Calculated properties

- YPt3Ge (P4mm): r²SCAN formation enthalpy -0.98 eV/atom
- rhombohedral Na₃PS₃ (R3m): HSE formation enthalpy -0.91 eV/atom